Ga3Ir in P4_2/mnm was studied in HSE06 + spin-orbit coupling, where its S (undoped, 300 K) equals 39 uV/K, its S (undoped, 600 K) equals 30 uV/K and its S (undoped, 900 K) equals 2 uV/K. Within HSE06 + spin-orbit coupling, NbO2 in C2/m is found to have a Seebeck coefficient S of the undoped material at room temperature along the principal axis of lowest conductivity of 77 uV/K, a Seebeck coefficient S of the undoped material at 600 K along the principal axis of lowest conductivity of -19 uV/K and a Seebeck coefficient S of the undoped material at 900 K along the principal axis of lowest conductivity of -60 uV/K. BaSiZn in P6_3/mmc was studied in r2SCAN + spin-orbit coupling (remark: The undoped crystal's own electrons and holes change the coefficient by 10 μV/K or more up to 10²¹ per cm³ at 300 K, up to 10²¹ at 600 K and up to 10²¹ at 900 K, and the second set's often at heavier doping and lower temperature too. Those values, of which some even have their sign reversed, hang on the overlap, and on giving electrons and holes the same relaxation time. r2SCAN can close a real gap. HSE06 gives these bands no gap), where its S (undoped, 300 K) equals -2 uV/K, its S (undoped, 600 K) equals -2 uV/K and its S (undoped, 900 K) equals 2 uV/K. Within r2SCAN + spin-orbit coupling, H-phase CSTi2 (remark: The undoped crystal's own electrons and holes change the coefficient by 10 μV/K or more up to 10²¹ per cm³ at 300 K, up to 10²¹ at 600 K and up to 10²¹ at 900 K, and the second set's often at heavier doping and lower temperature too. Those values, of which some even have their sign reversed, hang on the overlap, and on giving electrons and holes the same relaxation time. r2SCAN can close a real gap) is found to have a S (undoped, 300 K) of -23 uV/K, a S (undoped, 600 K) of -29 uV/K and a S (undoped, 900 K) of -28 uV/K. AgGaSeTe in I2_12_12_1 was studied in r2SCAN + spin-orbit coupling (remark: The undoped crystal's own electrons and holes change the coefficient by 10 μV/K or more up to 10¹⁸ per cm³ at 900 K, and the second set's often at heavier doping and lower temperature too. Those values hang on the gap, and on giving electrons and holes the same relaxation time. r2SCAN usually makes a gap too narrow. HSE06 gives these bands a gap of 1.18 eV), where its S (undoped, 600 K) equals -441 uV/K and its S (undoped, 900 K) equals -306 uV/K. ClHSc in R-3m was studied in r2SCAN + spin-orbit coupling (remark: The undoped crystal's own electrons and holes change the coefficient by 10 μV/K or more up to 10²⁰ per cm³ at 300 K, up to 10²¹ at 600 K and up to 10²¹ at 900 K, and the second set's often at heavier doping and lower temperature too. Those values, of which some even have their sign reversed, hang on the overlap, and on giving electrons and holes the same relaxation time. r2SCAN can close a real gap. HSE06 gives these bands no gap), where its S (undoped, 300 K) equals -31 uV/K, its S (undoped, 600 K) equals -39 uV/K and its S (undoped, 900 K) equals -40 uV/K. Cd4HgTe5 in R3m was studied in HSE06 + spin-orbit coupling, where its intrinsic Seebeck coefficient along the a axis at 600 K equals -430 uV/K and its intrinsic Seebeck coefficient along the a axis at 900 K equals -309 uV/K. Within HSE06 + spin-orbit coupling, OSc2Se2 in C2/m is found to have a S (undoped, 900 K) of 106 uV/K. Within HSE06 + spin-orbit coupling, BeCdP4Sn2 in I-4 is found to have a S (undoped, 900 K) of -142 uV/K. TlSe-type GaInTe2 was studied in HSE06 + spin-orbit coupling, where its intrinsic Seebeck coefficient along the a axis at room temperature equals 91 uV/K, its intrinsic Seebeck coefficient along the a axis at 600 K equals 57 uV/K, its intrinsic Seebeck coefficient along the a axis at 900 K equals 34 uV/K, its Seebeck coefficient along c at zero doping and T = 300 K equals -112 uV/K, its Seebeck coefficient along c at zero doping and T = 600 K equals -170 uV/K and its Seebeck coefficient along c at zero doping and T = 900 K equals -193 uV/K. Within r2SCAN + spin-orbit coupling, GeMgP2 in P-4m2 (remark: The undoped crystal's own electrons and holes change the coefficient by 10 μV/K or more up to 10¹⁸ per cm³ at 600 K and up to 10¹⁹ at 900 K, and the second set's often at heavier doping and lower temperature too. Those values, of which some even have their sign reversed, hang on the gap, and on giving electrons and holes the same relaxation time. r2SCAN usually makes a gap too narrow. HSE06 gives these bands a gap of 1.01 eV) is found to have a S (undoped, 300 K) of -462 uV/K, a S (undoped, 600 K) of -225 uV/K and a S (undoped, 900 K) of -155 uV/K. As4Sr3 in Fdd2 was studied in r2SCAN + spin-orbit coupling (remark: The undoped crystal's own electrons and holes change the coefficient by 10 μV/K or more up to 10¹⁸ per cm³ at 600 K and up to 10¹⁹ at 900 K, and the second set's often at heavier doping and lower temperature too. Those values, of which some even have their sign reversed, hang on the gap, and on giving electrons and holes the same relaxation time. r2SCAN usually makes a gap too narrow. HSE06 gives these bands a gap of 1.12 eV), where its S (undoped, 600 K) equals -409 uV/K and its S (undoped, 900 K) equals -310 uV/K. PRuSb in Pmn2_1 was studied in r2SCAN + spin-orbit coupling (remark: The undoped crystal's own electrons and holes change the coefficient by 10 μV/K or more up to 10¹⁸ per cm³ at 300 K, up to 10²⁰ at 600 K and up to 10²⁰ at 900 K, and the second set's often at heavier doping and lower temperature too. Those values hang on the gap, and on giving electrons and holes the same relaxation time. r2SCAN usually makes a gap too narrow. HSE06 gives these bands a gap of 0.61 eV), where its intrinsic Seebeck coefficient along the a axis at room temperature equals -108 uV/K, its intrinsic Seebeck coefficient along the a axis at 600 K equals -93 uV/K, its intrinsic Seebeck coefficient along the a axis at 900 K equals -76 uV/K, its Sb (undoped, 300 K) equals -167 uV/K, its Sb (undoped, 600 K) equals -91 uV/K and its Sb (undoped, 900 K) equals -52 uV/K. Se3TeZn4 in P-43m was studied in r2SCAN + spin-orbit coupling, where its S (undoped, 900 K) equals -506 uV/K. AuInLi2 in F-43m was studied in HSE06 + spin-orbit coupling, where its S (undoped, 300 K) equals 0 uV/K, its S (undoped, 600 K) equals 0 uV/K and its S (undoped, 900 K) equals -1 uV/K. Within r2SCAN + spin-orbit coupling, Lu3BC3 in Cmcm (remark: The undoped crystal's own electrons and holes change the coefficient by 10 μV/K or more up to 10²¹ per cm³ at 300 K, up to 10²¹ at 600 K and up to 10²¹ at 900 K, and the second set's often at heavier doping and lower temperature too. Those values, of which some even have their sign reversed, hang on the overlap, and on giving electrons and holes the same relaxation time. r2SCAN can close a real gap) is found to have an intrinsic Seebeck coefficient along the a axis at room temperature of 10 uV/K, an intrinsic Seebeck coefficient along the a axis at 600 K of 22 uV/K, an intrinsic Seebeck coefficient along the a axis at 900 K of 33 uV/K, a Sb (undoped, 600 K) of 17 uV/K and a Sb (undoped, 900 K) of 23 uV/K.